r2SCAN+rVV10 predicts that orthorhombic thallium silver tin telluride Tl<sub>2</sub>Ag<sub>2</sub>SnTe<sub>4</sub> [Fmm2] has a distance to the convex hull of 5 meV/atom, an atomization energy per atom of 2.96 eV/atom, a calculated density of 7.54 g/cm^3 and a formation energy with SOC of -0.205 eV/atom.
r²SCAN predicts that tetragonal intermetallic LaY<sub>3</sub>Mg<sub>4</sub> [P4/mmm] has a worst-axis ρ<sub>0λ</sub> of 23.6 ×10⁻¹⁶ Ω m² and a spin polarization of the current of 5 %.
HSE06 predicts that monoclinic RbBS<sub>3</sub> [P2<sub>1</sub>/c] has a computed minimum direct energy gap of 3.59 eV.
r2SCAN+rVV10 gives hexagonal Zr<sub>5</sub>Si<sub>3</sub>(10-10) on a cubic YP(100) substrate a separation work of 2.34 J m-2, a minimum atom–atom distance between film and substrate of 2.66 Å and a Φ(Zr<sub>5</sub>Si<sub>3</sub>) − Φ(YP) of -0.19 eV.
r2SCAN+rVV10 predicts that non-crystalline Se-Ge-Sb (13 at.% Ge and 5 at.% Sb, balance Se) (remark: a learned potential made the glass) has a harmonic vibrational heat capacity per unit mass at 500 K of 0.305 J g⁻¹ K⁻¹ and a harmonic vibrational heat capacity per unit mass at 600 K of 0.307 J g⁻¹ K⁻¹.
r2SCAN+U predicts that Y4Co3RuO14 [R-3m] has a formation energy per atom of -2.40 eV/atom.
r²SCAN predicts that SrCu2Sb2 [I4/mmm] has a mean atomic volume of 23.0 Å³/atom.
PBEsol gives rhombohedral aluminum carbide (-0.75% equibiaxial strain in (11-20)) a strain energy of 1.556 meV/atom and an average in-plane normal stress (+ tensile, − compressive) of -2.743 GPa.